[DFT-r2SCAN] Zn2Dy (Imma): E_hull = 0.0 meV per atom, DOS(EF) = 0.54 per eV per atom, unenhanced Sommerfeld coefficient γ = 3.81 mJ/(mol K²), volumetric mass density = 8.32 g/cm3
[DFT-r2SCAN] AlPtPdHf (F-43m): E_hull = 81 meV per atom, atomisation energy per atom = 5.93 eV atom⁻¹, DOS(EF) = 0.49 per eV per atom, unenhanced Sommerfeld coefficient γ = 4.64 mJ/(mol K²), volumetric mass density = 12.86 g/cm3, formation energy with SOC = -0.987 eV atom⁻¹
[DFT-r2SCAN] Ga4Ru3Ni (Pmmm): E_hull = 3 meV per atom, atomisation energy per atom = 4.75 eV atom⁻¹, DOS(EF) = 0.34 per eV per atom, unenhanced Sommerfeld coefficient γ = 6.48 mJ/(mol K²), volumetric mass density = 10.12 g/cm3
[DFT-r2SCAN] Zn3Pd4Mn (Pmmm): E_hull = 15 meV per atom, atomisation energy per atom = 3.57 eV atom⁻¹, DOS(EF) = 0.23 per eV per atom, unenhanced Sommerfeld coefficient γ = 4.32 mJ/(mol K²), volumetric mass density = 9.90 g/cm3
[DFT-r2SCAN] Hf2ZrNi4As4 (Pm): E_hull = 18 meV per atom, atomisation energy per atom = 5.22 eV atom⁻¹, DOS(EF) = 0.16 per eV per atom, unenhanced Sommerfeld coefficient γ = 4.2 mJ/(mol K²), volumetric mass density = 9.32 g/cm3, formation energy with SOC = -0.810 eV atom⁻¹
[DFT-r2SCAN] Ga4Re (Im-3m): E_hull = 0.0 meV per atom, atomisation energy per atom = 3.92 eV atom⁻¹, DOS(EF) = 0.36 per eV per atom, unenhanced Sommerfeld coefficient γ = 4.25 mJ/(mol K²), volumetric mass density = 8.12 g/cm3, formation energy with SOC = -0.130 eV atom⁻¹
[DFT-r2SCAN] Sc3ZnCa3S8 (R-3m): E_hull = 95 meV per atom, atomisation energy per atom = 4.95 eV atom⁻¹, DOS(EF) = 0.23 per eV per atom, unenhanced Sommerfeld coefficient γ = 8.2 mJ/(mol K²), volumetric mass density = 3.05 g/cm3
[DFT-r2SCAN] Ba6PdPtIn (P312): E_hull = 63 meV per atom, atomisation energy per atom = 3.19 eV atom⁻¹, DOS(EF) = 0.61 per eV per atom, unenhanced Sommerfeld coefficient γ = 12.87 mJ/(mol K²), volumetric mass density = 4.70 g/cm3, formation energy with SOC = -0.464 eV atom⁻¹
[DFT-r2SCAN] VNi5Al4 (P4/mmm): E_hull = 22 meV per atom, atomisation energy per atom = 4.79 eV atom⁻¹, DOS(EF) = 0.53 per eV per atom, unenhanced Sommerfeld coefficient γ = 12.4 mJ/(mol K²), volumetric mass density = 6.34 g/cm3
[DFT-r2SCAN] Al4RuCo3 (P4/mmm): E_hull = 16 meV per atom, atomisation energy per atom = 4.93 eV atom⁻¹, DOS(EF) = 0.24 per eV per atom, unenhanced Sommerfeld coefficient γ = 4.56 mJ/(mol K²), volumetric mass density = 6.72 g/cm3
[r2SCAN+U+rVV10] AmCuBr6 (C2/m): E_hull = 99 meV per atom, DOS(EF) = 0.18 per eV per atom, unenhanced Sommerfeld coefficient γ = 3.44 mJ/(mol K²), volumetric mass density = 5.42 g/cm3, formation energy with SOC = -1.023 eV atom⁻¹
[DFT-r2SCAN] Fe5Y2B4 (Fmmm): E_hull = 55 meV per atom, atomisation energy per atom = 5.42 eV atom⁻¹, DOS(EF) = 0.28 per eV per atom, unenhanced Sommerfeld coefficient γ = 7.3 mJ/(mol K²), volumetric mass density = 6.35 g/cm3